{"formula": "Y6CoZn", "sg": "#139", "xc": "r²SCAN", "Y 4d electron count per atom (filled states)": 2.1, "normalized first moment of the occupied Y 4d projected density of states about E_F [eV]": -1.14, "Co 3d electron count per atom (filled states)": 7.8, "normalized first moment of the occupied Co 3d projected density of states about E_F [eV]": -1.92, "Zn 3d electron count per atom (filled states)": 9.9, "normalized first moment of the occupied Zn 3d projected density of states about E_F [eV]": -7.23}
{"formula": "CdZnTeSe", "sg": "#160", "xc": "r²SCAN+rVV10", "Cd 4d electron count per atom (filled states)": 10, "occupied Cd 4d band center relative to the valence band maximum [eV]": -8.28, "Zn 3d electron count per atom (filled states)": 10, "occupied Zn 3d band center relative to the valence band maximum [eV]": -6.67, "Te 5s electron count per atom (filled states)": 1.9, "occupied Te 5s band center relative to the valence band maximum [eV]": -10.97}
{"formula": "Fe6RhPd", "sg": "#65", "xc": "r²SCAN", "Fe 3d electron count per atom (filled states)": 6.7, "normalized first moment of the occupied Fe 3d projected density of states about E_F [eV]": -2.93, "Rh 4d electron count per atom (filled states)": 8.4, "normalized first moment of the occupied Rh 4d projected density of states about E_F [eV]": -3.37, "Pd 4d electron count per atom (filled states)": 9.2, "normalized first moment of the occupied Pd 4d projected density of states about E_F [eV]": -4.36}
{"formula": "Au2Zn5", "sg": "C2/c", "xc": "r²SCAN", "Au 5d electron count per atom (filled states)": 9.8, "normalized first moment of the occupied Au 5d projected density of states about E_F [eV]": -5.30, "Zn 3d electron count per atom (filled states)": 10, "normalized first moment of the occupied Zn 3d projected density of states about E_F [eV]": -7.70}
{"formula": "C5H6N2OS", "sg": "P21/c", "xc": "r²SCAN+rVV10", "N 2p electron count per atom (filled states)": 3.4, "occupied N 2p band center relative to the valence band maximum [eV]": -6.43, "S 3p electron count per atom (filled states)": 4.4, "occupied S 3p band center relative to the valence band maximum [eV]": -1.39}
{"formula": "C6H24B2CrN2", "sg": "#15", "xc": "r²SCAN+rVV10", "N 2p electron count per atom (filled states)": 3.1, "occupied N 2p band center relative to the valence band maximum [eV]": -5.80, "H 1s electron count per atom (filled states)": 0.8, "occupied H 1s band center relative to the valence band maximum [eV]": -5.52, "Cr 3d electron count per atom (filled states)": 4.6, "occupied Cr 3d band center relative to the valence band maximum [eV]": -1.26}
{"formula": "BiSb5", "sg": "#9", "xc": "r²SCAN+rVV10", "Sb 5p electron count per atom (filled states)": 3.2, "normalized first moment of the occupied Sb 5p projected density of states about E_F [eV]": -3.36}
{"formula": "Fe2CoAlC", "sg": "#123", "xc": "r²SCAN", "C 2p electron count per atom (filled states)": 3.5, "normalized first moment of the occupied C 2p projected density of states about E_F [eV]": -5.80}
{"formula": "Ag9Zn2Sn", "sg": "#123", "xc": "r²SCAN", "Sn 5p electron count per atom (filled states)": 3.2, "normalized first moment of the occupied Sn 5p projected density of states about E_F [eV]": -3.28}
{"formula": "Mg2Ir5GeB2", "sg": "#127", "xc": "r²SCAN", "Ir 5d electron count per atom (filled states)": 8.1, "normalized first moment of the occupied Ir 5d projected density of states about E_F [eV]": -3.63, "Ge 4s electron count per atom (filled states)": 1.3, "normalized first moment of the occupied Ge 4s projected density of states about E_F [eV]": -10.64, "Ge 4p electron count per atom (filled states)": 2.9, "normalized first moment of the occupied Ge 4p projected density of states about E_F [eV]": -5.34}
{"formula": "HfGe", "sg": "#225", "xc": "r²SCAN", "Hf 5d electron count per atom (filled states)": 3.0, "normalized first moment of the occupied Hf 5d projected density of states about E_F [eV]": -2.77, "Ge 4s electron count per atom (filled states)": 1.3, "normalized first moment of the occupied Ge 4s projected density of states about E_F [eV]": -8.95, "Ge 4p electron count per atom (filled states)": 3.1, "normalized first moment of the occupied Ge 4p projected density of states about E_F [eV]": -2.75}
{"formula": "C21H30AgF6Sb", "sg": "#146", "xc": "r²SCAN+rVV10", "Sb 5p electron count per atom (filled states)": 0.8, "occupied Sb 5p band center relative to the valence band maximum [eV]": -6.30, "H 1s electron count per atom (filled states)": 0.7, "occupied H 1s band center relative to the valence band maximum [eV]": -4.65, "F 2p electron count per atom (filled states)": 5.6, "occupied F 2p band center relative to the valence band maximum [eV]": -4.21}